Simulation summary

hcp Os
functional: RPBE
cell volume (2 atoms): 28.84 Å³

TlPbSbCl6 [No. 163]
functional: r2SCAN+rVV10
conventional cell volume: 587.9 Å³
number of formula units Z: 2
volume per atom: 32.66 Å³

B2 RuTi
functional: r2SCAN
unit-cell volume (Z = 1): 28.89 Å³
volume per atom: 14.45 Å³

Y4Mg3Al [No. 166]
functional: r2SCAN
volume of the conventional unit cell (hexagonal axes, 24 atoms): 634.3 Å³

ScSiB3O8 [No. 19]
functional: r2SCAN
volume of the unit cell (Z = 4): 462.3 Å³

Y5TiZn6 [No. 71]
functional: r2SCAN
unit cell volume: 507.9 Å³
number of formula units Z: 2
volume per atom: 21.16 Å³

MgPt2 [No. 12]
functional: r2SCAN
conventional cell volume: 184.6 Å³
number of atoms in the cell: 12
volume per atom: 15.38 Å³

SrYAl4 [No. 216]
functional: HSE06
unit cell volume (24 atoms): 522.7 Å³
volume per atom: 21.78 Å³

NiAuAgIn2 [No. 156]
functional: PBEsol
cell volume: 92.88 Å³
number of atoms in the cell: 5

Mg2SnSiO6 [R3]
functional: rigid-ion Morse (force field)
unit cell volume (hexagonal axes): 300.9 Å³
number of formula units Z: 3

Ga2TeS [No. 166]
functional: PBEsol
conventional cell volume (hexagonal axes): 250.2 Å³
number of atoms in the cell: 12
volume per atom: 20.85 Å³

W3Mo2 [No. 69]
functional: PBE
conventional cell volume: 319.6 Å³
number of formula units Z: 4
volume per atom: 15.98 Å³

MgZn3O4 [No. 139]
functional: r2SCAN
cell volume V: 153.9 Å³
number of formula units Z: 2

Sn2SiGeSe8 [No. 2]
functional: PBEsol
unit-cell volume: 292.7 Å³
number of atoms in the cell: 12
volume per atom: 24.39 Å³

Ga5N2PAs2 [No. 160]
functional: r2SCAN
unit cell volume (hexagonal axes, 30 atoms): 524.2 Å³

Cs4Au2HCl [No. 10]
functional: HISS
conventional cell volume (8 atoms): 352.9 Å³
volume per atom: 44.11 Å³

YNi2Zn3 [No. 191]
functional: BLYP
unit cell volume (6 atoms): 93.84 Å³

Sr2CaGeO [No. 123]
functional: HSE06
unit-cell volume: 120.9 Å³
number of formula units Z: 1

CsLa(SeO4)2 [No. 14]
functional: r2SCAN
unit cell volume: 819.4 Å³
number of formula units Z: 4

B2NP [No. 187]
functional: PBE+rVV10L
unit cell volume: 51.12 Å³
number of atoms in the cell: 4
volume per atom: 12.78 Å³

α-P4S3 [Pnma]
functional: HSE06
remark: it relaxed far from the starting structure
unit cell volume (56 atoms): 1842 Å³

Na2ThF6 [No. 162]
functional: PET-MAD-S 1.6 (machine-learned potential)
unit cell volume (9 atoms): 140.1 Å³

In [I4/mmm]
functional: PBEsol
volume of the conventional unit cell (2 atoms): 51.05 Å³

Mg2ZnPAs [No. 156]
functional: LDA
unit cell volume (5 atoms): 92.88 Å³

Ba(OH)Cl·2H2O [No. 129]
functional: r2SCAN+rVV10
volume of the unit cell (Z = 2): 246.0 Å³
volume per atom: 12.30 Å³

MnGe7As8Te20 [No. 1]
functional: r2SCAN+rVV10
unit cell volume (Z = 1): 987.8 Å³

K2NaInCl4 [P2/m]
functional: r2SCAN+rVV10
cell volume (Z = 1): 229.5 Å³

HfWO4 [No. 12]
functional: PET-OMAD-S+D3(BJ) (machine-learned potential)
unit cell volume (24 atoms): 313.9 Å³
volume per atom: 13.08 Å³

rock-salt SnTe [Fm-3m]
functional: AM05
volume of the conventional unit cell: 250.0 Å³
number of formula units Z: 4

zinc-blende SnC
functional: PBE
unit-cell volume: 131.0 Å³
number of formula units Z: 4
volume per atom: 16.38 Å³

Al3BO6 [No. 2]
functional: r2SCAN
conventional cell volume (Z = 2): 164.6 Å³

AlB2-type TaB2 [No. 191]
functional: LDA
unit cell volume (Z = 1): 26.52 Å³